DFT results

Crystal, Symmetry, Theory, Result
GaBi, P4/nmm, r²SCAN+rVV10, unit cell volume 104.2 Å³; number of atoms in the cell 4; volume per atom 26.06 Å³
Ag2 F20 Rb4 Ti3, I-4m2, r²SCAN+U, unit-cell volume 1184 Å³; number of formula units Z 2
C1 Hf2 N2 Ti1, P-3m1, LDA, cell volume (6 atoms) 64.70 Å³
C20H12Cl2N4O4, Cc, r²SCAN+D3(BJ), volume of the unit cell (168 atoms) 1746 Å³